{"formula": "BeMnCrO4", "sg": "P2_1/c", "xc": "r2SCAN+U", "formation energy [eV/atom]": -2.41}